First-principles data

r²SCAN+rVV10 predicts that NaBaHgBi [F-43m] has a unit-cell volume of 525.6 Å³, a number of formula units Z of 4 and a volume per atom of 32.85 Å³.
HSE06 gives tetragonal In2MgSe4 [P-42m] a cell volume V of 201.5 Å³ and a number of formula units Z of 1.
r²SCAN+rVV10 predicts that lizardite (Mg3Si2O9H4) [P31m] has a unit cell volume (Z = 1) of 175.7 Å³.
PBE gives YHg2 [P6/mmm] a unit cell volume of 73.26 Å³ and a number of atoms in the cell of 3.
PBEsol predicts that orthorhombic GaNaF4 [Cmcm] has a cell volume of 315.8 Å³, a number of atoms in the cell of 24 and a volume per atom of 13.16 Å³.
PBEsol gives orthorhombic Pd3Ag5 [Amm2] a conventional cell volume (16 atoms) of 252.7 Å³.
PBEsol gives La32RuSb23 [I-4] a cell volume (112 atoms) of 3487 Å³.
r²SCAN+U gives monoclinic Fe2MnO4 [Cm] a cell volume of 308.6 Å³ and a number of formula units Z of 4.
HSE06 predicts that tetragonal PtBaK2O4 [I-4m2] has a unit cell volume (16 atoms) of 279.8 Å³.
r2SCAN predicts that hexagonal Fe3YGe2 [P63/mmc] has a unit cell volume (12 atoms) of 191.4 Å³.
PET-OMAD-S (machine-learned potential) gives rhombohedral SrSiSb [R3] a unit-cell volume (hexagonal axes, 36 atoms) of 1051 Å³.
r²SCAN+U predicts that Ni9O14 [P-1] has a volume of the unit cell of 468.7 Å³, a number of formula units Z of 2 and a volume per atom of 10.19 Å³.
PBEsol predicts that tetragonal ordered Cs2.5K0.5TeH [I4/mmm] has a cell volume V of 743.7 Å³, a number of atoms in the cell of 20 and a volume per atom of 37.18 Å³.
HSE06 gives monoclinic Sc4N2Se3 [C2/m] a volume of the unit cell of 342.8 Å³ and a number of atoms in the cell of 18.
r2SCAN predicts that cubic Rh2CdSe4 [Fd-3m] has a unit cell volume (56 atoms) of 1225 Å³.
HSE06 predicts that monoclinic Bi3AuO6 [P2/m] has a unit cell volume (Z = 1) of 155.2 Å³.
PBE predicts that monoclinic Bi2Pd3S2 [C2/m] has a volume of the conventional unit cell (Z = 4) of 610.6 Å³.
r²SCAN+rVV10 gives C6Br4O6Ru2 [C2/m] a conventional cell volume of 680.0 Å³ and a number of atoms in the cell of 36.
LDA gives cubic Hg3SrF8 [Pm-3m] a volume of the unit cell of 166.7 Å³, a number of formula units Z of 1 and a volume per atom of 13.89 Å³.
r2SCAN predicts that PdAg2Bi [F-43m] has a cell volume V of 308.6 Å³ and a number of formula units Z of 4.
r2SCAN gives tetragonal Ir5Ta2Si [P-4m2] a cell volume V (Z = 9) of 1109 Å³ and a volume per atom of 15.40 Å³.
rVV10 gives trigonal Sn2ZrS3Se3 [P3m1] a cell volume (9 atoms) of 225.6 Å³ and a volume per atom of 25.07 Å³.
HISS gives W2NiSi [P4/mmm] a cell volume V (4 atoms) of 54.02 Å³.
r²SCAN+D3(BJ) gives trigonal AsS2 [P-3m1] a unit cell volume (Z = 1) of 59.52 Å³ and a volume per atom of 19.84 Å³.